rVV10 gives Nb3GaC2 in P63/mmc, no. 194 a cell volume of 164.3 Å³ and a number of formula units Z of 2.
r²SCAN+D3(BJ)-ATM predicts that MgHg3ZnTe5 in R3m, no. 160 has a conventional cell volume (hexagonal axes, 30 atoms) of 997.9 Å³ and a volume per atom of 33.26 Å³.